Calculated properties

compound	space group	theory	remark	result
lanthanum scandium sulfide (LaSc3S6)	P21/m	r2SCAN with spin–orbit coupling	The undoped crystal's own electrons and holes change the coefficient by 10 μV/K or more up to 10¹⁸ per cm³ at 900 K, and the second set's often at heavier doping and lower temperature too. Those values hang on the gap, and on giving electrons and holes the same relaxation time. r2SCAN usually makes a gap too narrow. HSE06 gives these bands a gap of 1.45 eV	undoped conductivity over relaxation time (600 K) 0.00036 ×10¹⁸ per Ω m s; undoped conductivity over relaxation time (900 K) 0.013 ×10¹⁸ per Ω m s
AuAsO3	C2/m	r2SCAN with spin–orbit coupling	The undoped crystal's own electrons and holes change the coefficient by 10 μV/K or more up to 10²⁰ per cm³ at 300 K, up to 10²⁰ at 600 K and up to 10²¹ at 900 K, and the second set's often at heavier doping and lower temperature too. Those values, of which some even have their sign reversed, hang on the overlap, and on giving electrons and holes the same relaxation time. r2SCAN can close a real gap. HSE06 gives these bands a gap of 0.30 eV	undoped conductivity over relaxation time (best conducting, 300 K) 8.3 ×10¹⁸ per Ω m s; undoped conductivity over relaxation time (best conducting, 600 K) 15 ×10¹⁸ per Ω m s; undoped conductivity over relaxation time (best conducting, 900 K) 21 ×10¹⁸ per Ω m s; undoped conductivity over relaxation time (second, 300 K) 4.4 ×10¹⁸ per Ω m s; undoped conductivity over relaxation time (second, 600 K) 8.0 ×10¹⁸ per Ω m s; undoped conductivity over relaxation time (second, 900 K) 11 ×10¹⁸ per Ω m s
copper gold sulfide (Cu3AuS2)	P1	HSE06 with spin–orbit coupling	-	undoped conductivity over relaxation time (best conducting, 600 K) 0.00013 ×10¹⁸ per Ω m s; undoped conductivity over relaxation time (best conducting, 900 K) 0.0087 ×10¹⁸ per Ω m s; undoped conductivity over relaxation time (second, 600 K) 9.2e-05 ×10¹⁸ per Ω m s; undoped conductivity over relaxation time (second, 900 K) 0.0063 ×10¹⁸ per Ω m s; undoped conductivity over relaxation time (third, 600 K) 4e-05 ×10¹⁸ per Ω m s; undoped conductivity over relaxation time (third, 900 K) 0.0030 ×10¹⁸ per Ω m s
CdAg2GeO4	I-4	HSE06 with spin–orbit coupling	-	undoped conductivity over relaxation time (a, 600 K) 0.0015 ×10¹⁸ per Ω m s; undoped conductivity over relaxation time (a, 900 K) 0.041 ×10¹⁸ per Ω m s; undoped conductivity over relaxation time (c, 600 K) 0.0011 ×10¹⁸ per Ω m s; undoped conductivity over relaxation time (c, 900 K) 0.031 ×10¹⁸ per Ω m s
Cd2As3I	C2/c	HSE06 with spin–orbit coupling	-	undoped conductivity over relaxation time (900 K) 0.0012 ×10¹⁸ per Ω m s
sodium samarium telluride (NaSmTe2)	R-3m	HSE06	-	undoped conductivity over relaxation time (900 K) 0.00027 ×10¹⁸ per Ω m s
silver bismuth oxide (Ag2BiO3)	Pnn2	r2SCAN with spin–orbit coupling	The undoped crystal's own electrons and holes change the coefficient by 10 μV/K or more up to 10¹⁹ per cm³ at 900 K, and the second set's often at heavier doping and lower temperature too. Those values hang on the gap, and on giving electrons and holes the same relaxation time. r2SCAN usually makes a gap too narrow. HSE06 gives these bands a gap of 1.50 eV	undoped conductivity over relaxation time (600 K) 0.00096 ×10¹⁸ per Ω m s; undoped conductivity over relaxation time (900 K) 0.030 ×10¹⁸ per Ω m s
GaAgSeS	I212121	r2SCAN with spin–orbit coupling	The undoped crystal's own electrons and holes change the coefficient by 10 μV/K or more up to 10¹⁸ per cm³ at 900 K, and the second set's often at heavier doping and lower temperature too. Those values hang on the gap, and on giving electrons and holes the same relaxation time. r2SCAN usually makes a gap too narrow. HSE06 gives these bands a gap of 1.83 eV	undoped conductivity over relaxation time (900 K) 0.0040 ×10¹⁸ per Ω m s
sodium copper selenide (NaCuSe)	P4/nmm	HSE06 with spin–orbit coupling	-	undoped conductivity over relaxation time (a, 600 K) 5.6e-05 ×10¹⁸ per Ω m s; undoped conductivity over relaxation time (a, 900 K) 0.0050 ×10¹⁸ per Ω m s; undoped conductivity over relaxation time (c, 600 K) 4.4e-05 ×10¹⁸ per Ω m s; undoped conductivity over relaxation time (c, 900 K) 0.0039 ×10¹⁸ per Ω m s
YB4	P4/mbm	HSE06 with spin–orbit coupling	-	undoped conductivity over relaxation time (300 K) 240 ×10¹⁸ per Ω m s; undoped conductivity over relaxation time (600 K) 240 ×10¹⁸ per Ω m s; undoped conductivity over relaxation time (900 K) 240 ×10¹⁸ per Ω m s
magnesium osmium boride (MgOs3B4)	Cmcm	HSE06 with spin–orbit coupling	-	undoped conductivity over relaxation time (c, 300 K) 470 ×10¹⁸ per Ω m s; undoped conductivity over relaxation time (c, 600 K) 450 ×10¹⁸ per Ω m s; undoped conductivity over relaxation time (c, 900 K) 430 ×10¹⁸ per Ω m s
gold scandium oxide (Au3ScO6)	P-1	r2SCAN with spin–orbit coupling	The undoped crystal's own electrons and holes change the coefficient by 10 μV/K or more up to 10¹⁸ per cm³ at 900 K, and the second set's often at heavier doping and lower temperature too. Those values hang on the gap, and on giving electrons and holes the same relaxation time. r2SCAN usually makes a gap too narrow. HSE06 gives these bands a gap of 2.52 eV	undoped conductivity over relaxation time (best conducting, 600 K) 0.00013 ×10¹⁸ per Ω m s; undoped conductivity over relaxation time (best conducting, 900 K) 0.014 ×10¹⁸ per Ω m s; undoped conductivity over relaxation time (second, 600 K) 5.5e-05 ×10¹⁸ per Ω m s; undoped conductivity over relaxation time (second, 900 K) 0.0052 ×10¹⁸ per Ω m s; undoped conductivity over relaxation time (third, 600 K) 2.4e-05 ×10¹⁸ per Ω m s; undoped conductivity over relaxation time (third, 900 K) 0.0020 ×10¹⁸ per Ω m s
strontium zinc arsenide (Sr2Zn2As3)	C2/m	r2SCAN with spin–orbit coupling	The undoped crystal's own electrons and holes change the coefficient by 10 μV/K or more up to 10¹⁹ per cm³ at 600 K and up to 10¹⁹ at 900 K, and the second set's often at heavier doping and lower temperature too. Those values hang on the gap, and on giving electrons and holes the same relaxation time. r2SCAN usually makes a gap too narrow. HSE06 gives these bands a gap of 0.65 eV	undoped conductivity over relaxation time (300 K) 0.0040 ×10¹⁸ per Ω m s; undoped conductivity over relaxation time (600 K) 0.27 ×10¹⁸ per Ω m s; undoped conductivity over relaxation time (900 K) 1.2 ×10¹⁸ per Ω m s
Ge3Te2Se	P3m1	r2SCAN with spin–orbit coupling	The undoped crystal's own electrons and holes change the coefficient by 10 μV/K or more up to 10¹⁸ per cm³ at 600 K and up to 10¹⁹ at 900 K, and the second set's often at heavier doping and lower temperature too. Those values, of which some even have their sign reversed, hang on the gap, and on giving electrons and holes the same relaxation time. r2SCAN usually makes a gap too narrow. HSE06 gives these bands a gap of 0.57 eV	undoped conductivity over relaxation time (a, 300 K) 0.00073 ×10¹⁸ per Ω m s; undoped conductivity over relaxation time (a, 600 K) 0.14 ×10¹⁸ per Ω m s; undoped conductivity over relaxation time (a, 900 K) 1.2 ×10¹⁸ per Ω m s; undoped conductivity over relaxation time (c, 600 K) 0.16 ×10¹⁸ per Ω m s; undoped conductivity over relaxation time (c, 900 K) 1.2 ×10¹⁸ per Ω m s
CuGeIrS4	Imma	r2SCAN with spin–orbit coupling	The undoped crystal's own electrons and holes change the coefficient by 10 μV/K or more up to 10¹⁹ per cm³ at 900 K, and the second set's often at heavier doping and lower temperature too. Those values, of which some even have their sign reversed, hang on the gap, and on giving electrons and holes the same relaxation time. r2SCAN usually makes a gap too narrow. HSE06 gives these bands a gap of 1.37 eV	undoped conductivity over relaxation time (a, 600 K) 0.0026 ×10¹⁸ per Ω m s; undoped conductivity over relaxation time (a, 900 K) 0.066 ×10¹⁸ per Ω m s; undoped conductivity over relaxation time (b, 600 K) 0.0041 ×10¹⁸ per Ω m s; undoped conductivity over relaxation time (b, 900 K) 0.093 ×10¹⁸ per Ω m s; undoped conductivity over relaxation time (c, 600 K) 0.0029 ×10¹⁸ per Ω m s; undoped conductivity over relaxation time (c, 900 K) 0.072 ×10¹⁸ per Ω m s
HgP2	R3m	HSE06 with spin–orbit coupling	-	undoped conductivity over relaxation time (600 K) 0.061 ×10¹⁸ per Ω m s; undoped conductivity over relaxation time (900 K) 0.90 ×10¹⁸ per Ω m s
magnesium titanium nitride (MgTiN2)	Pnma	HSE06 with spin–orbit coupling	-	undoped conductivity over relaxation time (a, 900 K) 0.00011 ×10¹⁸ per Ω m s; undoped conductivity over relaxation time (b, 900 K) 0.00042 ×10¹⁸ per Ω m s; undoped conductivity over relaxation time (c, 900 K) 9.8e-05 ×10¹⁸ per Ω m s
Th2Re2Si2C	C2/m	r2SCAN with spin–orbit coupling	The undoped crystal's own electrons and holes change the coefficient by 10 μV/K or more up to 10²¹ per cm³ at 300 K, up to 10²¹ at 600 K and up to 10²¹ at 900 K, and the second set's often at heavier doping and lower temperature too. Those values, of which some even have their sign reversed, hang on the overlap, and on giving electrons and holes the same relaxation time. r2SCAN can close a real gap. HSE06 gives these bands no gap	undoped conductivity over relaxation time (300 K) 46 ×10¹⁸ per Ω m s; undoped conductivity over relaxation time (600 K) 52 ×10¹⁸ per Ω m s; undoped conductivity over relaxation time (900 K) 59 ×10¹⁸ per Ω m s
copper mercury oxide (Cu2HgO4)	I41/a	r2SCAN with spin–orbit coupling	The undoped crystal's own electrons and holes change the coefficient by 10 μV/K or more up to 10²⁰ per cm³ at 600 K and up to 10²¹ at 900 K, and the second set's often at heavier doping and lower temperature too. Those values, of which some even have their sign reversed, hang on the gap, and on giving electrons and holes the same relaxation time. r2SCAN usually makes a gap too narrow. HSE06 gives these bands a gap of 1.58 eV	undoped conductivity over relaxation time (300 K) 0.00068 ×10¹⁸ per Ω m s; undoped conductivity over relaxation time (600 K) 0.14 ×10¹⁸ per Ω m s; undoped conductivity over relaxation time (900 K) 1.0 ×10¹⁸ per Ω m s
lithium yttrium copper phosphide (LiYCu2P2)	P-3m1	r2SCAN with spin–orbit coupling	The undoped crystal's own electrons and holes change the coefficient by 10 μV/K or more up to 10²⁰ per cm³ at 300 K, up to 10²¹ at 600 K and up to 10²¹ at 900 K, and the second set's often at heavier doping and lower temperature too. Those values, of which some even have their sign reversed, hang on the overlap, and on giving electrons and holes the same relaxation time. r2SCAN can close a real gap. HSE06 gives these bands no gap	undoped conductivity over relaxation time (300 K) 68 ×10¹⁸ per Ω m s; undoped conductivity over relaxation time (600 K) 69 ×10¹⁸ per Ω m s; undoped conductivity over relaxation time (900 K) 72 ×10¹⁸ per Ω m s
niobium oxide (Nb2O3)	R-3	HSE06 with spin–orbit coupling	The electrons are so heavy that they may hop rather than move in bands, which the calculation assumes	undoped conductivity over relaxation time (a, 300 K) 0.00054 ×10¹⁸ per Ω m s; undoped conductivity over relaxation time (a, 600 K) 0.14 ×10¹⁸ per Ω m s; undoped conductivity over relaxation time (a, 900 K) 0.93 ×10¹⁸ per Ω m s; undoped conductivity over relaxation time (c, 300 K) 0.00037 ×10¹⁸ per Ω m s; undoped conductivity over relaxation time (c, 600 K) 0.090 ×10¹⁸ per Ω m s; undoped conductivity over relaxation time (c, 900 K) 0.62 ×10¹⁸ per Ω m s
BaYAuTe2Se	Cmcm	r2SCAN with spin–orbit coupling	The undoped crystal's own electrons and holes change the coefficient by 10 μV/K or more up to 10¹⁸ per cm³ at 900 K, and the second set's often at heavier doping and lower temperature too. Those values hang on the gap, and on giving electrons and holes the same relaxation time. r2SCAN usually makes a gap too narrow. HSE06 gives these bands a gap of 1.18 eV	undoped conductivity over relaxation time (600 K) 0.00063 ×10¹⁸ per Ω m s; undoped conductivity over relaxation time (900 K) 0.020 ×10¹⁸ per Ω m s
AgIn2AsS2	I-4m2	HSE06 with spin–orbit coupling	-	undoped conductivity over relaxation time (600 K) 0.0021 ×10¹⁸ per Ω m s; undoped conductivity over relaxation time (900 K) 0.049 ×10¹⁸ per Ω m s
Cu3PSe3S	Cm	r2SCAN with spin–orbit coupling	The undoped crystal's own electrons and holes change the coefficient by 10 μV/K or more up to 10¹⁹ per cm³ at 600 K and up to 10²⁰ at 900 K, and the second set's often at heavier doping and lower temperature too. Those values, of which some even have their sign reversed, hang on the gap, and on giving electrons and holes the same relaxation time. r2SCAN usually makes a gap too narrow. HSE06 gives these bands a gap of 1.10 eV	undoped conductivity over relaxation time (300 K) 0.00046 ×10¹⁸ per Ω m s; undoped conductivity over relaxation time (600 K) 0.092 ×10¹⁸ per Ω m s; undoped conductivity over relaxation time (900 K) 0.76 ×10¹⁸ per Ω m s